cubic AlAs (110)/hexagonal WSe2 (0001) interface
functional: r²SCAN+rVV10
interfacial work of separation: 0.24 J/m2
smallest cross-interface atomic separation: 3.47 Å
dipole-induced potential shift at the interface: 0.01 eV

NiCo4RhCu2 (P4/mmm)
functional: PBEsol
ρ: 9.773 g/cm³
average nearest-neighbor distance ⟨dNN⟩: 2.477 Å
unit cell dimension a: 3.503 Å
c-axis lattice parameter: 7.263 Å
⟨dNN⟩ (Cu site, 12-fold coordination): 2.508 Å